Simulation summary

Na5Sc3Se4 (P-3m1) was studied in r²SCAN, where its formation energy from the elements equals -1.2 eV atom⁻¹.
Within r²SCAN, rhombohedral ordered In0.4Al0.6As (No. 160) is found to have a formation energy from the elements of -0.5 eV atom⁻¹.
Within RPA@r2SCAN, hexagonal NaBC (No. 187) (remark: doubtful: it includes the strain energy of another functional's geometry) is found to have a formation energy from the elements of -0.1 eV atom⁻¹.
monoclinic Ba2Zn2Si (No. 12) was studied in r²SCAN, where its formation energy from the elements equals -0.3 eV atom⁻¹.
tetragonal Lu3ZnN (No. 123) was studied in GGA-PBEsol, where its formation energy from the elements equals -0.8 eV atom⁻¹.
monoclinic Mn4GeSe2 (No. 12) was studied in r²SCAN, where its formation energy from the elements equals -0.5 eV atom⁻¹.
orthorhombic SrRh2B2 (No. 70) was studied in r²SCAN, where its formation energy from the elements equals -0.6 eV atom⁻¹.
SrCaNi2In4 (Amm2) was studied in r²SCAN, where its formation energy from the elements equals -0.4 eV atom⁻¹.
NiRh5Al4 (P4/mmm) was studied in r²SCAN, where its formation energy from the elements equals -0.9 eV atom⁻¹.
Within r²SCAN, orthorhombic Zr2PtGa3 (No. 69) is found to have a formation energy from the elements of -0.8 eV atom⁻¹.
Within r2SCAN+D3, ferroelectric LiNbO3 (R3c) is found to have a formation energy from the elements of -2.8 eV atom⁻¹. As measured, LiNbO3 (R3c) has a formation enthalpy of -1365.2 kJ/mol (hexagonal, 298 K).
orthorhombic Ti5VIr6 (No. 71) was studied in r²SCAN, where its formation energy from the elements equals -0.9 eV atom⁻¹.